CsNO3 in Pmmn was studied in r2SCAN, where its bulk modulus equals 20 GPa. Measurements on CsNO3 (P31) find a bulk modulus of 19.2 GPa.

YPd5S in P4/mmm, tetragonal was studied in r2SCAN, where its shear modulus equals 39.0 GPa, its Young's modulus equals 107 GPa, its Poisson ratio equals 0.37, its density equals 9.36 g/cm³, its hydrostatic bulk modulus equals 139 GPa and its universal anisotropy index equals 0.75.